{"formula": "Sr2FeScO5", "sg": "Cmc21, #36", "case": "at 300 K", "xc": "r2SCAN+U", "median mean free path Λ of thermal energy carriers [nm]": 21, "median speed of heat-carrying phonons [km/s]": 2.9, "τ_median of heat-conducting phonons [ps]": 6.9}
{"formula": "BiB3O6", "sg": "Pca21", "case": "at 300 K", "xc": "DFT-r2SCAN", "median mean free path Λ of thermal energy carriers [nm]": 11, "median speed of heat-carrying phonons [km/s]": 2.3, "τ_median of heat-conducting phonons [ps]": 7.3}